{"compound": "rock-salt SrO", "space_group": "Fm-3m", "method": "r2SCANh", "magnetic moment [μB per formula unit]": 0.00}
{"compound": "Mn3Pd4Sn", "space_group": "I4/mmm", "method": "r2SCAN", "magnetic moment [μB per formula unit]": 0.00}
{"compound": "Li2Ni5MnO8", "space_group": "P4122", "method": "r2SCANh", "remark": "the magnetic order is undecided", "magnetic moment [μB per formula unit]": 3.00}
{"compound": "BaAgO2", "space_group": "Cmcm", "method": "r2SCAN", "magnetic moment [μB per formula unit]": 0.00}
{"compound": "double perovskite cesium sodium scandium chloride", "space_group": "Fm-3m", "method": "r2SCAN+rVV10", "magnetic moment [μB per formula unit]": 0.00}
{"compound": "Ca3MoO6", "space_group": "R3", "method": "r2SCAN", "magnetic moment [μB per formula unit]": 0.00}
{"compound": "RbNa(BF4)2", "space_group": "P-3", "method": "r2SCAN", "magnetic moment [μB per formula unit]": 0.00}
{"compound": "BaAu2O4", "space_group": "I41/a", "method": "r2SCAN", "magnetic moment [μB per formula unit]": 0.00}
{"compound": "CrV3S6", "space_group": "P1", "method": "r2SCAN", "magnetic moment [μB per formula unit]": 9.0}
{"compound": "Ga3AlSb4", "space_group": "I-42m", "method": "r2SCAN", "magnetic moment [μB per formula unit]": 0.00}
{"compound": "MgCd2Mn3Te6", "space_group": "P4/mmm", "method": "PBE", "remark": "another spin order may be lower", "magnetic moment [μB per formula unit]": 14.09}
{"compound": "zinc titanium nitride", "space_group": "I-42d", "method": "r2SCAN", "magnetic moment [μB per formula unit]": 0.00}
{"compound": "Zr2TiGaC2", "space_group": "P63/mmc", "method": "r2SCAN", "magnetic moment [μB per formula unit]": 0.00}
{"compound": "Co3Cu", "space_group": "P-6m2", "method": "PBEsol", "remark": "another spin order may be lower", "magnetic moment [μB per formula unit]": 4.64}
{"compound": "Lu12Zr10O34(BO4)(PO4)", "space_group": "Cm", "method": "r2SCAN", "magnetic moment [μB per formula unit]": 0.00}
{"compound": "Mn3Co5B2", "space_group": "P4/mbm", "method": "r2SCAN", "remark": "the magnetic order is undecided", "magnetic moment [μB per formula unit]": 12.57}
{"compound": "HfTa5Nb6", "space_group": "Immm", "method": "r2SCAN", "magnetic moment [μB per formula unit]": 0.00}
{"compound": "W2CoPt", "space_group": "Pmmm", "method": "PBEsol", "magnetic moment [μB per formula unit]": 0.25}
{"compound": "FeNi2Ir3", "space_group": "C2/m", "method": "r2SCAN", "magnetic moment [μB per formula unit]": 0.00}
{"compound": "RuCo2Ni2", "space_group": "C2/m", "method": "PBEsol", "remark": "doubtful: two programs disagree under PBEsol; another spin order may be lower", "magnetic moment [μB per formula unit]": 3.88}
{"compound": "La2EuO2F4", "space_group": "P-3m1", "method": "r2SCAN", "remark": "the magnetic order is undecided", "magnetic moment [μB per formula unit]": 7.00}
{"compound": "bismuth disulfide", "space_group": "C2/m", "method": "rev-vdW-DF2", "magnetic moment [μB per formula unit]": 0.00}
{"compound": "LaVI5O16", "space_group": "P21/c", "method": "PBE0", "magnetic moment [μB per formula unit]": 1.00}
{"compound": "Ba4Bi2Se", "space_group": "I-42d", "method": "r2SCAN+rVV10", "magnetic moment [μB per formula unit]": 0.00}
{"compound": "CsGdZnTe3", "space_group": "Cmcm", "method": "rev-vdW-DF2", "remark": "in its own antiferromagnetic order", "magnetic moment [μB per formula unit]": 0.00}
{"compound": "Cu5Te3Se2", "space_group": "Pmmn", "method": "r2SCAN+rVV10", "magnetic moment [μB per formula unit]": 0.00}
{"compound": "Nb4V2Mo3", "space_group": "P-3m1", "method": "r2SCAN", "magnetic moment [μB per formula unit]": 1.84}
{"compound": "HgMnSbI6", "space_group": "P312", "method": "r2SCAN+U+rVV10", "magnetic moment [μB per formula unit]": 4.27}
{"compound": "NaLi2In3Se3S3", "space_group": "P31m", "method": "r2SCAN+rVV10", "magnetic moment [μB per formula unit]": 0.00}
{"compound": "Sc6IrO12", "space_group": "R-3", "method": "r2SCAN", "remark": "the magnetic order is undecided", "magnetic moment [μB per formula unit]": 3.00}
{"compound": "MnRhPtZn", "space_group": "F-43m", "method": "WC", "remark": "other calculations of this phase find no net moment", "magnetic moment [μB per formula unit]": 4.20}
{"compound": "Li3CeBiAs", "space_group": "C2/m", "method": "r2SCAN", "remark": "another spin order may be lower", "magnetic moment [μB per formula unit]": 0.99}